cobalt distannide (No. 12) by r2SCAN meta-GGA → nearest neighbours (Co–Co) 2.46 Å, nearest neighbours (Co–Sn) 2.65 Å
C32H28CaO14PbS4 (No. 12) by r2SCAN+rVV10 → exfoliation energy 24.6 meV/Å², exfoliation energy 22 meV/atom, layer ionisation energy 7.42 eV
K4PtAs2 (No. 166) by r2SCAN+rVV10 (remark: without LO-TO splitting) → top optical phonon 268 cm-1
NbVInC (P63mc) by r2SCAN meta-GGA → bulk modulus 160 GPa
MnTi2S6 (No. 164) by r2SCAN+U+rVV10 (remark: without LO-TO splitting) → top optical phonon 409 cm-1
MgCdSn2As4 (No. 82), C on the As site (CAs) by DD-RSH-CAM → transition level above valence band (0/-1) 0.02 eV, transition level below conduction band (0/-1) 0.93 eV
praseodymium arsenate (No. 88), mobile electrons by HSE06 hybrid DFT → highest power factor over relaxation time (300 K) 25 ×10¹⁰ W/(m K² s), highest power factor over relaxation time (600 K) 56 ×10¹⁰ W/(m K² s), highest power factor over relaxation time (900 K) 76 ×10¹⁰ W/(m K² s)
LiAl(CN2)2 (Pbcn) by r2SCAN meta-GGA → volume 9.9 Å³/atom
Pb4Sn2SeSTe4 (No. 8) by vdW-DF-cx (remark: doubtful: it includes the strain energy of another functional's geometry) → energy of formation -0.42 eV/atom
CaRe3(OH)3S4·3H2O (No. 147) by r2SCAN+rVV10 shifted to the HSE06 gap → refractive index at long wavelengths 2.39, electronic permittivity 5.70, refractive index at 589 nm 2.52, birefringence at long wavelengths 0.039, birefringence at 589 nm 0.053, Abbe number 13
Zr3Zn2Al (No. 123) by r2SCAN meta-GGA → field gradient Vzz (Zn) -2.23 ×10²¹ V/m², field gradient's asymmetry (Zn) 0.00, quadrupole coupling size (Zn) 6.59 MHz, highest NQR line (Zn) 1.98 MHz, field gradient Vzz (Al) -2.38 ×10²¹ V/m², field gradient's asymmetry (Al) 0.00
SrMnP (No. 129), at 4.5 GPa by PBEsol+SOC → net moment 0.52 μB/atom
Co8P8Te5Se3 (No. 1) by PET-OMAD-S (machine-learned potential) → volume 15.7 Å³/atom
AgInGa2 (No. 123), Zn on the Ag site (ZnAg), 1 in 8 by DFT (PBEsol) → density of states within about 0.4 eV of the Fermi level 0.359 states/eV per atom
WRu2 (No. 2) by HISS → volume 14.2 Å³/atom
Sr2CaLaS4 (P2/m) by r2SCAN+rVV10 → quadrupole coupling size (La) 7.42 MHz, highest NQR line (La) 1.46 MHz
KCu(HSeO3)2Cl (No. 13) by r2SCAN+U → electrons per atom (filled shells, K 3p) 6.0, band centre from the valence band top (filled shells, K 3p) -11.29 eV, electrons per atom (filled shells, Cu 3d) 9.2, band centre from the valence band top (filled shells, Cu 3d) -3.37 eV, electrons per atom (filled shells, H 1s) 0.3, band centre from the valence band top (filled shells, H 1s) -6.97 eV
Ba2ScPt4Sn3 (No. 115) by r2SCAN meta-GGA → interband ε2 (0.5 eV) 59, interband ε2 (0.75 eV) 44, interband ε2 (1 eV) 28, interband ε2 (1.25 eV) 22, interband ε2 (1.5 eV) 20, interband ε2 (2 eV) 9.6
Sr6AsP3 (No. 14) by r2SCAN+rVV10 → energy above hull 64 meV/atom, cohesive energy 3.77 eV/atom, density 3.43 g/cm³
BaSnV2O8 (No. 147) by r2SCAN meta-GGA → nearest neighbours (V–O) 1.65 Å, nearest neighbours (Sn–O) 2.04 Å, nearest neighbours (Ba–O) 2.90 Å
Zr2NbSe (No. 129), spin-orbit: if heavy by r2SCAN meta-GGA → logarithmic mean energy of the phonons that couple in r2SCAN, with any correction for spin-orbit coupling 13.1 meV, London penetration depth without defects in r2SCAN, with any correction for spin-orbit coupling 71 nm, coherence length without defects in r2SCAN, with any correction for spin-orbit coupling 56 nm, spread of the superconducting gap over the Fermi surface in r2SCAN, with any correction for spin-orbit coupling 49 %, product of λ and the phonons' mean square energy in r2SCAN, with any correction for spin-orbit coupling 178 meV²
Ti3Co (No. 71) by HSE06 hybrid DFT → density of states within about 0.2 eV of the Fermi level 0.776 states/eV per atom, mean Fermi velocity 3.359 10⁵ m/s
Sr5Ga2Bi (No. 140) by r2SCAN meta-GGA → elastic constant (C11) 51.2 GPa, elastic constant (C12) 15.1 GPa, elastic constant (C13) 19.5 GPa, elastic constant (C33) 37.4 GPa, elastic constant (C44) 22.6 GPa, elastic constant (C66) 23.1 GPa
TlNiRuCl6 (No. 149) by r2SCAN+U+rVV10 → electron mass (in the ab plane) 6.7 m_e, electron mass (along c) 3.4 m_e
Fe2(SO4)3 (P21/c), transition: Curie by HSE06 fit to orders → mean-field Curie temperature by the fit to orders in HSE06 38 K, Curie-Weiss temperature by the fit to orders in HSE06 -61 K, magnon bandwidth by the fit to orders in HSE06 5 meV; vs expt.: Curie-Weiss temperature = -82 K (monoclinic, fit above 60 K, magnetic susceptibility)
RuWO4 (No. 4) by r2SCAN meta-GGA → density 8.91 g/cm³, energy above competing phases 62 meV/atom, cohesive energy 6.05 eV/atom, states at Fermi level 0.14 per eV per atom
Zr0.938Ni0.062O2 (P21/c), random alloy by HSE06 hybrid DFT → computed band gap 2.46 eV
Ba2PdP (P21/m) by r2SCAN+rVV10 → resistivity times mean free path along worst axis 81.0 ×10⁻¹⁶ Ω m²
KLiSn2Te3 (P63/mmc) by r2SCANh → net moment 0.00 μB/atom
MgZnSn2As4 (No. 82) by HSE06 + spin-orbit coupling → undoped Seebeck coefficient with scattering by density of states (600 K) -766 μV/K, undoped Seebeck coefficient with scattering by density of states (900 K) -502 μV/K
ferroelectric orthorhombic hafnium oxide, interstitial H atom (H(i)) by r2SCAN meta-GGA → transition level above valence band (+1/-1) 3.23 eV
non-crystalline Ti21Hf12.3O66.7 by r2SCAN+rVV10 (remark: a learned potential made the glass) → harmonic heat capacity (500 K) 0.515 J/(g K), harmonic heat capacity (600 K) 0.534 J/(g K)